DFT results

We ran r2SCAN+U on Sr$_2$TaVO$_6$ (P2$_1$/c) and found that its largest sphere-integrated spin magnetic moment is 1.48 μB and its energy by which the best altermagnetic configuration is favored over the best non-altermagnetic one is -23 meV per magnetic atom.